First-principles data

DFT-r2SCAN gives rhodium(III) fluoride in Fd$\bar{3}$m, #227 an α$_{e}$ of 1.36, an electron-polaron binding energy E$_{b}$ of 95 meV, an electron-polaron mass m$_{pol}$ of 4.1 m₀, a hole–LO-phonon Fröhlich coupling α$_{h}$ of 1.81, an E$_{bind}$ of the hole polaron of 126 meV and an effective LO phonon energy ħω_LO of 68 meV. DFT-r2SCAN gives YBO$_{2}$Se in Cmc2$_{1}$, #36 an α$_{e}$ of 3.26, an electron-polaron binding energy E$_{b}$ of 146 meV, an electron-polaron mass m$_{pol}$ of 2.7 m₀, a hole–LO-phonon Fröhlich coupling α$_{h}$ of 2.86, an E$_{bind}$ of the hole polaron of 134 meV and an effective LO phonon energy ħω_LO of 43 meV. DFT-r2SCAN predicts that monoclinic yttrium sesquioxide has an α$_{e}$ of 3.26, an electron-polaron binding energy E$_{b}$ of 221 meV, a hole–LO-phonon Fröhlich coupling α$_{h}$ of 4.90, an E$_{bind}$ of the hole polaron of 339 meV and an effective LO phonon energy ħω_LO of 64 meV. DFT-r2SCAN gives Tm$_{2}$O$_{2}$(CN$_{2}$) in P$\bar{3}$m1, #164 an α$_{e}$ of 2.13, an electron-polaron binding energy E$_{b}$ of 139 meV, an electron-polaron mass m$_{pol}$ of 1.0 m₀, a hole–LO-phonon Fröhlich coupling α$_{h}$ of 5.53 and an effective LO phonon energy ħω_LO of 63 meV. DFT-r2SCAN gives strontium hydride bromide in P4/nmm, #129 an α$_{e}$ of 2.56, an electron-polaron binding energy E$_{b}$ of 102 meV, an electron-polaron mass m$_{pol}$ of 0.89 m₀, a hole–LO-phonon Fröhlich coupling α$_{h}$ of 3.34, an E$_{bind}$ of the hole polaron of 139 meV and a m$_{pol}$ (holes) of 2.4 m₀. r²SCAN+rVV10 and r²SCAN predicts that Sr$_{2}$MgSbAs in Cmc2$_{1}$, #36 has an α$_{e}$ of 0.856, an electron-polaron binding energy E$_{b}$ of 20 meV, an electron-polaron mass m$_{pol}$ of 0.41 m₀, a hole–LO-phonon Fröhlich coupling α$_{h}$ of 1.07, an E$_{bind}$ of the hole polaron of 25 meV and a m$_{pol}$ (holes) of 0.66 m₀. DFT-r2SCAN predicts that sodium zinc orthosilicate in Pc, #7 has an α$_{e}$ of 2.04, an electron-polaron binding energy E$_{b}$ of 137 meV, an electron-polaron mass m$_{pol}$ of 0.64 m₀ and an effective LO phonon energy ħω_LO of 65 meV. r²SCAN+rVV10 and r²SCAN predicts that BaSnSeS in P6$_{3}$mc, #186 has an α$_{e}$ of 2.28, an electron-polaron binding energy E$_{b}$ of 45 meV, an electron-polaron mass m$_{pol}$ of 1.9 m₀, a hole–LO-phonon Fröhlich coupling α$_{h}$ of 0.881, an E$_{bind}$ of the hole polaron of 17 meV and a m$_{pol}$ (holes) of 0.23 m₀.